orthorhombic NaEu2Se3 (Immm, orthorhombic) | HSE06 | theoretical band gap in one spin channel: 3.03 eV
monoclinic Rb3Pa2PuTe6 (C2/m, monoclinic) | HSE06 | theoretical band gap in one spin channel: 2.44 eV